Crystal, Space group, Method, Result
iron(II) ultraphosphate, P-1, r2SCAN+U, electron mass (at 15° from [111]) 0.59 m_e; electron mass (at 14° from [1−10]) 0.60 m_e; electron mass (at 17° from c) 0.64 m_e
TlVAsI6, P312, r2SCAN+U+rVV10, electron mass (in the ab plane) 0.93 m_e; electron mass (along c) 0.58 m_e
Cs3Dy3PaS8, R-3m, r2SCAN+rVV10, electron mass (in the ab plane) 0.59 m_e; electron mass (along c) 0.66 m_e
Tl2CaMnCl6, R-3, r2SCAN+U+rVV10, electron mass (in the ab plane) 0.92 m_e; electron mass (along c) 0.55 m_e